PET-MAD-S 1.6 (machine-learned potential) gives TlAuCdS2 in P2/c a shear modulus (VRH average) of 8.13 GPa, a Hill-averaged Young's modulus of 22.12 GPa, a Poisson's ratio (Hill) of 0.359, a polycrystalline longitudinal elastic wave velocity v<sub>l</sub> of 2.236 km/s, a S-wave velocity of the polycrystalline material of 1.047 km/s and a Debye temperature derived from elastic moduli of 118.7 K.
MACE-MPA-0 (machine-learned potential) gives SnGeSSe in No. 160 a shear modulus (VRH average) of 13.42 GPa, a Hill-averaged Young's modulus of 35.20 GPa, an elastic stiffness coefficient c<sub>11</sub> of 67.81 GPa, an elastic stiffness coefficient c<sub>12</sub> of 23.86 GPa, an elastic stiffness coefficient c<sub>13</sub> of 24.71 GPa and an elastic stiffness coefficient c<sub>33</sub> of 28.12 GPa.
PET-OMat-S (machine-learned potential) predicts that Sc<sub>5</sub>HfN<sub>6</sub> in No. 12 has a shear modulus (VRH average) of 161.1 GPa, a Hill-averaged Young's modulus of 383.6 GPa, a Poisson's ratio (Hill) of 0.191, a polycrystalline longitudinal elastic wave velocity v<sub>l</sub> of 8.490 km/s, a S-wave velocity of the polycrystalline material of 5.247 km/s and a Debye temperature derived from elastic moduli of 762.7 K.
vdW-DF3-opt1 gives Y<sub>3</sub>ScP<sub>4</sub> in No. 221 a shear modulus (VRH average) of 63.48 GPa, a Hill-averaged Young's modulus of 155.3 GPa, an enthalpy of mixing ΔH<sub>mix</sub> from the Fm-3m end members ScP and YP of 36.77 meV atom⁻¹, a Poisson's ratio (Hill) of 0.223, a polycrystalline longitudinal elastic wave velocity v<sub>l</sub> of 6.476 km/s and a S-wave velocity of the polycrystalline material of 3.867 km/s.
PET-MAD-S 1.6 (machine-learned potential) gives InAl<sub>3</sub>Sb<sub>2</sub>As<sub>2</sub> in No. 156 a shear modulus (VRH average) of 29.19 GPa, a Hill-averaged Young's modulus of 74.82 GPa, an elastic stiffness coefficient c<sub>11</sub> of 95.80 GPa, an elastic stiffness coefficient c<sub>12</sub> of 39.40 GPa, an elastic stiffness coefficient c<sub>13</sub> of 30.72 GPa and an elastic stiffness coefficient c<sub>33</sub> of 121.9 GPa.
PET-OMat-S (machine-learned potential) predicts that CsUHfTe<sub>5</sub> in No. 51 has a shear modulus (VRH average) of 9.28 GPa, a Hill-averaged Young's modulus of 22.98 GPa, a highest Gamma-point phonon wavenumber of the calculated cell of 171.5 cm⁻¹, a Poisson's ratio (Hill) of 0.238, a polycrystalline longitudinal elastic wave velocity v<sub>l</sub> of 2.003 km/s and a S-wave velocity of the polycrystalline material of 1.174 km/s.
PET-OMAD-S (machine-learned potential) gives TaNb<sub>2</sub>Cu<sub>6</sub>In<sub>3</sub> in No. 65 a shear modulus (VRH average) of 43.50 GPa, a Hill-averaged Young's modulus of 117.3 GPa, a Poisson's ratio (Hill) of 0.348, a polycrystalline longitudinal elastic wave velocity v<sub>l</sub> of 4.349 km/s, a S-wave velocity of the polycrystalline material of 2.100 km/s and a Debye temperature derived from elastic moduli of 282.9 K.
MACE-MPA-0 (machine-learned potential) gives Ni<sub>3</sub>Cu<sub>2</sub>Ge in No. 65 a shear modulus (VRH average) of 65.08 GPa, a Hill-averaged Young's modulus of 172.4 GPa, a Poisson's ratio (Hill) of 0.324, a polycrystalline longitudinal elastic wave velocity v<sub>l</sub> of 5.291 km/s, a S-wave velocity of the polycrystalline material of 2.698 km/s and a Debye temperature derived from elastic moduli of 397.2 K.
PET-OMat-S (machine-learned potential) gives Mo2Ni in I4/mcm a shear modulus (VRH average) of 72.29 GPa, a Hill-averaged Young's modulus of 196.2 GPa, an elastic stiffness coefficient c<sub>11</sub> of 318.8 GPa, an elastic stiffness coefficient c<sub>12</sub> of 215.4 GPa, an elastic stiffness coefficient c<sub>13</sub> of 172.7 GPa and an elastic stiffness coefficient c<sub>33</sub> of 302.1 GPa.
MACE-MPA-0 (machine-learned potential) gives BaPdO<sub>3</sub> in No. 12 a shear modulus (VRH average) of 25.83 GPa, a Hill-averaged Young's modulus of 68.34 GPa, a ΔE relative to P63mc of 12.75 meV atom⁻¹, a Poisson's ratio (Hill) of 0.323, a polycrystalline longitudinal elastic wave velocity v<sub>l</sub> of 3.991 km/s and a S-wave velocity of the polycrystalline material of 2.042 km/s.
PET-OMAD-S (machine-learned potential) predicts that Sc<sub>6</sub>Sn<sub>2</sub>SiTe<sub>3</sub> in No. 12 has a shear modulus (VRH average) of 36.93 GPa, a Hill-averaged Young's modulus of 93.45 GPa, a highest Gamma-point phonon wavenumber of the calculated cell of 314.3 cm⁻¹, an enthalpy of mixing ΔH<sub>mix</sub> from the R-3m end members Sc<sub>2</sub>SiTe and Sc<sub>2</sub>SnTe of 7.200 meV atom⁻¹, a Poisson's ratio (Hill) of 0.265 and a polycrystalline longitudinal elastic wave velocity v<sub>l</sub> of 4.656 km/s.
MACE-MPA-0 (machine-learned potential) gives Cu<sub>2</sub>TlGaS<sub>4</sub> in No. 82 a shear modulus (VRH average) of 23.55 GPa, a Hill-averaged Young's modulus of 62.71 GPa, an elastic stiffness coefficient c<sub>11</sub> of 79.99 GPa, an elastic stiffness coefficient c<sub>12</sub> of 50.40 GPa, an elastic stiffness coefficient c<sub>13</sub> of 53.59 GPa and an elastic stiffness coefficient c<sub>33</sub> of 83.06 GPa.
PET-OMAD-S (machine-learned potential) gives ScAgS<sub>2</sub> in No. 164 a shear modulus (VRH average) of 29.17 GPa, a Hill-averaged Young's modulus of 78.30 GPa, an elastic stiffness coefficient c<sub>11</sub> of 129.5 GPa, an elastic stiffness coefficient c<sub>12</sub> of 55.61 GPa, an elastic stiffness coefficient c<sub>13</sub> of 57.70 GPa and an elastic stiffness coefficient c<sub>33</sub> of 142.8 GPa.
PET-OMAD-S (machine-learned potential) predicts that Ag<sub>2</sub>CdGeS<sub>2</sub>Se<sub>2</sub> in No. 42 has a shear modulus (VRH average) of 14.81 GPa, a Hill-averaged Young's modulus of 40.94 GPa, a Poisson's ratio (Hill) of 0.382, a polycrystalline longitudinal elastic wave velocity v<sub>l</sub> of 3.785 km/s, a S-wave velocity of the polycrystalline material of 1.655 km/s and a Debye temperature derived from elastic moduli of 193.2 K.
PET-OMAD-S (machine-learned potential) gives Al<sub>5</sub>P<sub>2</sub>As<sub>2</sub>Sb in No. 119 a shear modulus (VRH average) of 35.42 GPa, a Hill-averaged Young's modulus of 90.77 GPa, an elastic stiffness coefficient c<sub>11</sub> of 119.1 GPa, an elastic stiffness coefficient c<sub>12</sub> of 34.68 GPa, an elastic stiffness coefficient c<sub>13</sub> of 53.17 GPa and an elastic stiffness coefficient c<sub>33</sub> of 102.0 GPa.
PET-OMAD-S (machine-learned potential) gives In<sub>5</sub>AlP<sub>5</sub>Bi in No. 156 a shear modulus (VRH average) of 22.27 GPa, a Hill-averaged Young's modulus of 59.41 GPa, an elastic stiffness coefficient c<sub>11</sub> of 92.36 GPa, an elastic stiffness coefficient c<sub>12</sub> of 45.51 GPa, an elastic stiffness coefficient c<sub>13</sub> of 37.78 GPa and an elastic stiffness coefficient c<sub>33</sub> of 109.0 GPa.
MEAM (force field) gives CrNi<sub>5</sub> in No. 189 a shear modulus (VRH average) of 80.39 GPa, a Hill-averaged Young's modulus of 210.8 GPa, an elastic stiffness coefficient c<sub>11</sub> of 311.6 GPa, an elastic stiffness coefficient c<sub>12</sub> of 149.2 GPa, an elastic stiffness coefficient c<sub>13</sub> of 99.78 GPa and an elastic stiffness coefficient c<sub>33</sub> of 350.4 GPa.
DFT-PBEsol gives Cu2SnS2Se in Cmc21 a shear modulus (VRH average) of 25.93 GPa, a Hill-averaged Young's modulus of 69.59 GPa, a Poisson's ratio (Hill) of 0.342, a polycrystalline longitudinal elastic wave velocity v<sub>l</sub> of 4.538 km/s, a S-wave velocity of the polycrystalline material of 2.224 km/s and a Debye temperature derived from elastic moduli of 271.6 K.
DFT-PBEsol predicts that Ca<sub>2</sub>MgNAs in No. 123 has a shear modulus (VRH average) of 60.09 GPa, a Hill-averaged Young's modulus of 141.2 GPa, an elastic stiffness coefficient c<sub>11</sub> of 157.9 GPa, an elastic stiffness coefficient c<sub>12</sub> of 17.69 GPa, an elastic stiffness coefficient c<sub>13</sub> of 34.59 GPa and an elastic stiffness coefficient c<sub>33</sub> of 164.5 GPa.
PET-OMAD-S (machine-learned potential) gives NaIrS<sub>2</sub> in No. 166 a shear modulus (VRH average) of 37.85 GPa, a Hill-averaged Young's modulus of 97.43 GPa, an elastic stiffness coefficient c<sub>11</sub> of 185.1 GPa, an elastic stiffness coefficient c<sub>12</sub> of 65.28 GPa, an elastic stiffness coefficient c<sub>13</sub> of 44.90 GPa and an elastic stiffness coefficient c<sub>33</sub> of 77.93 GPa.
SevenNet-0 (machine-learned potential) predicts that InPO4 in I-4 has a shear modulus (VRH average) of 11.44 GPa, a Hill-averaged Young's modulus of 28.40 GPa, an elastic stiffness coefficient c<sub>11</sub> of 41.04 GPa, an elastic stiffness coefficient c<sub>12</sub> of -2.70 GPa, an elastic stiffness coefficient c<sub>13</sub> of 14.84 GPa and an elastic stiffness coefficient c<sub>33</sub> of 29.27 GPa.
DFT-PBEsol predicts that orthorhombic strontium hydride has a shear modulus (VRH average) of 26.04 GPa, a Hill-averaged Young's modulus of 64.43 GPa, a Poisson's ratio (Hill) of 0.237, a polycrystalline longitudinal elastic wave velocity v<sub>l</sub> of 4.665 km/s and a S-wave velocity of the polycrystalline material of 2.739 km/s.
PET-OMat-S (machine-learned potential) gives PtCo2CuAl4 in R-3m a shear modulus (VRH average) of 57.79 GPa, a Hill-averaged Young's modulus of 154.3 GPa, an elastic stiffness coefficient c<sub>11</sub> of 267.4 GPa, an elastic stiffness coefficient c<sub>12</sub> of 110.5 GPa, an elastic stiffness coefficient c<sub>13</sub> of 88.49 GPa and an elastic stiffness coefficient c<sub>33</sub> of 296.1 GPa.
PET-MAD-S 1.6+D3(BJ) (machine-learned potential) gives In<sub>4</sub>GaAl<sub>3</sub>Sb<sub>8</sub> in No. 119 a shear modulus (VRH average) of 22.74 GPa, a Hill-averaged Young's modulus of 58.81 GPa, an elastic stiffness coefficient c<sub>11</sub> of 82.68 GPa, an elastic stiffness coefficient c<sub>12</sub> of 22.51 GPa, an elastic stiffness coefficient c<sub>13</sub> of 37.37 GPa and an elastic stiffness coefficient c<sub>33</sub> of 66.90 GPa.
PET-OMat-S (machine-learned potential) gives BeZn<sub>2</sub>HgTe<sub>4</sub> in No. 111 a shear modulus (VRH average) of 21.43 GPa, a Hill-averaged Young's modulus of 55.23 GPa, an elastic stiffness coefficient c<sub>11</sub> of 62.44 GPa, an elastic stiffness coefficient c<sub>12</sub> of 34.38 GPa, an elastic stiffness coefficient c<sub>13</sub> of 34.23 GPa and an elastic stiffness coefficient c<sub>33</sub> of 61.57 GPa.
DFT-PBEsol predicts that RbAgC<sub>2</sub> in No. 131 has a shear modulus (VRH average) of 12.42 GPa, a Hill-averaged Young's modulus of 32.16 GPa, an elastic stiffness coefficient c<sub>11</sub> of 160.4 GPa, an elastic stiffness coefficient c<sub>12</sub> of 4.22 GPa and an elastic stiffness coefficient c<sub>13</sub> of 5.82 GPa.
PET-OMat-S+D3(BJ) (machine-learned potential) predicts that Cu<sub>2</sub>In<sub>2</sub>SSe<sub>3</sub> in No. 1 has a shear modulus (VRH average) of 20.73 GPa, a Hill-averaged Young's modulus of 56.01 GPa, a Poisson's ratio (Hill) of 0.351, a polycrystalline longitudinal elastic wave velocity v<sub>l</sub> of 4.034 km/s, a S-wave velocity of the polycrystalline material of 1.933 km/s and a Debye temperature derived from elastic moduli of 226.2 K.
PET-OMat-S (machine-learned potential) predicts that VFe<sub>2</sub>Pd<sub>6</sub> in No. 69 has a shear modulus (VRH average) of 66.73 GPa, a Hill-averaged Young's modulus of 174.3 GPa, a Poisson's ratio (Hill) of 0.306, a polycrystalline longitudinal elastic wave velocity v<sub>l</sub> of 4.826 km/s, a S-wave velocity of the polycrystalline material of 2.551 km/s and a Debye temperature derived from elastic moduli of 348.9 K.
PET-MAD-S 1.6 (machine-learned potential) predicts that La<sub>8</sub>As<sub>4</sub>Sb<sub>3</sub>P in No. 139 has a shear modulus (VRH average) of 38.61 GPa, a Hill-averaged Young's modulus of 94.21 GPa, a highest Gamma-point phonon wavenumber of the calculated cell of 201.2 cm⁻¹, an enthalpy of mixing ΔH<sub>mix</sub> from the P4/mmm end members La<sub>2</sub>AsSb and La<sub>2</sub>AsP of 3.055 meV atom⁻¹, a Poisson's ratio (Hill) of 0.220 and a polycrystalline longitudinal elastic wave velocity v<sub>l</sub> of 4.227 km/s.
PET-OMAD-S (machine-learned potential) gives Ir<sub>3</sub>Rh<sub>2</sub>Cu<sub>2</sub> in No. 44 a shear modulus (VRH average) of 131.1 GPa, a Hill-averaged Young's modulus of 340.0 GPa, a highest Gamma-point phonon wavenumber of the calculated cell of 234.4 cm⁻¹, a Poisson's ratio (Hill) of 0.296, a polycrystalline longitudinal elastic wave velocity v<sub>l</sub> of 5.267 km/s and a S-wave velocity of the polycrystalline material of 2.833 km/s.
DFT-PBEsol gives Ba2GeO4 in Fddd a shear modulus (VRH average) of 17.20 GPa, a Hill-averaged Young's modulus of 47.85 GPa, a Poisson's ratio (Hill) of 0.391, a polycrystalline longitudinal elastic wave velocity v<sub>l</sub> of 4.227 km/s and a S-wave velocity of the polycrystalline material of 1.788 km/s.
Experimentally, WS2 (P63/mmc) has a Young's modulus of 302.4 GPa (monolayer). rev-vdW-DF2 gives 2H-tungsten disulphide in No. 194 a shear modulus (VRH average) of 43.55 GPa, a Hill-averaged Young's modulus of 105.1 GPa, an elastic stiffness coefficient c<sub>11</sub> of 243.9 GPa, an elastic stiffness coefficient c<sub>12</sub> of 53.71 GPa and an elastic stiffness coefficient c<sub>13</sub> of 10.79 GPa.